r2SCAN+U shifted to the HSE06 gap run on Ba5Co5O14 (C2) finished: calculated absorption threshold measured from the band-gap energy = 0.15 eV, E_onset (direct absorption, α = 10/μm) = 2.79 eV, direct contribution to the absorption coefficient at 589 nm = 0.00 per μm, limiting efficiency of a 0.5-micrometre-thick solar cell based on the direct absorption spectrum = 10.4 %
r2SCAN shifted to the HSE06 gap run on AsGePZn (I212121) finished: calculated absorption threshold measured from the band-gap energy = 0.11 eV, E_onset (direct absorption, α = 10/μm) = 2.47 eV, direct contribution to the absorption coefficient at 589 nm = 3.6 per μm, limiting efficiency of a 0.5-micrometre-thick solar cell based on the direct absorption spectrum = 25.3 %